crystal & symmetry & case & method & remark & result & lab value \\
\hline
Al1 Ca1 Ni1 & Pnma, orthorhombic & - & DFT-r2SCAN & - & absorption of a small sphere in water (400 to 700 nm) 21 μm²/μm³; absorption of a small sphere in water (700 to 1350 nm) 5.5 μm²/μm³ & - \\
B4 Mo1 & Immm, orthorhombic & - & DFT-HSE06 & - & elastic Debye temperature 1118 K & - \\
CdO & Fm-3m & +1% biaxial strain in the (001) plane & vdW-DF3-opt2 & - & calculated band gap 0.00 eV & CdO (Fm-3m): optical gap 2.29 eV (polycrystal, direct, Burstein-shifted, electron concentration 0.9 to 1.6e20 cm-3, photocurrent quantum yield spectra) \\
K2ReBr4Cl2 & C2/m & - & r2SCAN+rVV10 & - & energy above hull 1 meV/atom; cohesive energy 3.37 eV/atom; density 4.22 g/cm³; formation energy with spin-orbit coupling -1.320 eV/atom & - \\
Ba2 La2 Mg1 O12 Ti3 & P1, triclinic & - & DFT-HSE06 & - & calculated band gap 3.79 eV & - \\
CdAlSbTe & R3m & C on Sb's site & DD-RSH-CAM & - & transition level above valence band (0/-1) 0.05 eV; transition level below conduction band (0/-1) 1.92 eV & - \\
Ca2 Cl6 Mg1 & C2/m, monoclinic & - & r2SCAN+rVV10 shifted to the HSE06 gap & - & refractive index at 589 nm (at 34° from a) 1.68; refractive index at 589 nm (along b) 1.71; refractive index at 589 nm (at 44° from c) 1.72 & - \\
Ge1 S2 Si1 Y4 & I$\bar{4}$m2, tetragonal & - & DFT-r2SCAN & - & nearest neighbours (Y–Ge) 2.86 Å; nearest neighbours (Y–S) 2.86 Å; nearest neighbours (Y–Si) 2.86 Å & - \\
C1 Se2 Ta1 Ti1 & P3m1, trigonal & - & HSE06+D3(BJ) & - & density of states within about 0.2 eV of the Fermi level 0.268 states/eV per atom; shear modulus (Hill average) 62.92 GPa; Young's modulus (Hill average) 154.2 GPa; elastic constant C11 288.0 GPa; elastic constant C12 63.74 GPa; elastic constant C13 23.73 GPa & - \\
Cd1 Cs1 Cu1 S2 & Cmme, orthorhombic & - & DFT-HSE06 & - & formation energy -0.86 eV/atom & - \\
Br5 Cs2 I1 V1 & I4mm, tetragonal & - & DFT-HSE06 & - & calculated least direct gap 1.32 eV & - \\
CdZnTe2 & Cm & electrons & HSE06+SOC & - & highest power factor over relaxation time (300 K) 1.3 ×10¹⁰ W/(m K² s); highest power factor over relaxation time (600 K) 3.6 ×10¹⁰ W/(m K² s); highest power factor over relaxation time (900 K) 8.7 ×10¹⁰ W/(m K² s) & - \\
C1 Ni3 & P6$_{3}$22, hexagonal & - & DFT (LDA) & - & volume 9.2 Å³/atom & - \\
Fr2 Ni1 Se2 & Immm, orthorhombic & - & DFT-HSE06 & - & calculated band gap 2.02 eV & - \\
Ge1 N5 Nb1 Y2 & Cmc2$_{1}$, orthorhombic & - & r2SCAN shifted to the HSE06 gap & - & refractive index at 589 nm (along a) 3.37; refractive index at 589 nm (along b) 3.11; refractive index at 589 nm (along c) 3.11 & - \\
MgCrNi6 & P4/mmm & - & r2SCAN+SOC & - & spin magnetisation 0.07 T & - \\
Mo1 S3 Ta1 Te1 & P2/m, monoclinic & 2D slab, 1-layer & r2SCAN+rVV10 & - & cleavage energy 0.41 J/m2 & - \\
Tl2Sn3Se6 & C2/m & - & r2SCAN+rVV10 & - & interband ε2 (0.5 eV) 17; interband ε2 (0.75 eV) 8.3; interband ε2 (1 eV) 2.4; interband ε2 (1.25 eV) 2.8; interband ε2 (1.5 eV) 5.4; interband ε2 (2 eV) 6.8 & - \\
C$_{26}$H$_{26}$F$_{6}$N$_{8}$O$_{6}$Si & P$\bar{1}$, triclinic & - & r2SCAN+rVV10 & - & energy above hull 267 meV/atom; cohesive energy 4.95 eV/atom; density 1.69 g/cm³ & - \\
Fm$\bar{3}$m Ir$_{2}$P(110)/P2$_{1}$3 RuSi(110) stack & - & - & r2SCAN+rVV10 with HSE06 band edges & this method failed a lab check: a barrier's change between two metals on one substrate & electron barrier 0.45 eV; hole barrier 0.25 eV & - \\
As1 Mg2 P3 Si2 & C2, monoclinic & Nb$_\text{Si}$ defect, at the defect's most favorable μ limit & r2SCAN with HSE06 band edges & - & formation energy with Fermi level in mid gap 2.47 eV & - \\
Ge1 O4 Zr1 & P2$_{1}$/c, monoclinic & - & r2SCAN+rVV10 & - & mean electron effective mass 0.79 m_e & - \\
Cu1 F8 Tl2 & C2/m, monoclinic & - & DFT-r2SCAN & - & distance to the next valence band of its spin 0.69 eV & - \\
As2 Bi1 K4 Mg4 Sb1 & I4mm, tetragonal & - & r2SCAN+SOC & - & formation energy -0.74 eV/atom & - \\
B2 Cu2 Rh5 Si1 & P4/mbm, tetragonal & - & DFT-r2SCAN & - & plasma frequency 3.98 eV; rms Fermi velocity 4.29 ×10⁵ m/s; resistivity times mean free path 14.3 ×10⁻¹⁶ Ω m²; lowest plasma frequency 2.63 eV; highest plasma frequency 5.81 eV; resistivity times mean free path along best axis 7.04 ×10⁻¹⁶ Ω m² & - \\
Ga1 N1 Ti3 & Cmcm, orthorhombic & (011) face & DFT-r2SCAN & - & work function 3.82 eV & - \\
Ce1 Gd2 In3 & P4/mmm, tetragonal & - & DFT-HSE06 & - & calculated band gap 0.00 eV & - \\
As1 Si2 Ti5 & I4/mcm, tetragonal & - & DFT-r2SCAN & - & shear modulus 95.6 GPa; Young's modulus 236 GPa; Poisson ratio 0.23; density 5.00 g/cm³; hydrostatic bulk modulus 145 GPa; universal anisotropy index 0.40 & - \\
S8 Sn1 Ta3 & P6$_{3}$mc, hexagonal & - & DFT-HSE06 & - & calculated band gap 0.00 eV & - \\
Mo1 Si1 & Pnma, orthorhombic & - & DFT-r2SCAN & metallic, and in good metals electrons carry most of the heat & bulk over shear modulus 1.69; longitudinal sound speed 7.49 km/s; transverse sound speed 4.31 km/s; mean sound speed 4.79 km/s; Debye temperature 591 K; minimum lattice thermal conductivity 1.5 W/(m K) & - \\
Ag2 Ba2 Mg1 & P4/mbm, tetragonal & - & DFT-r2SCAN & - & reflectance (450 nm) 49 %; reflectance (550 nm) 52 %; reflectance (633 nm) 65 %; reflectance (650 nm) 65 % & - \\
Cu2 Hf1 S3 & P2$_{1}$/m, monoclinic & - & HSE06+SOC & - & undoped carriers of each sign (900 K) 3.4e+16 per cm³ & - \\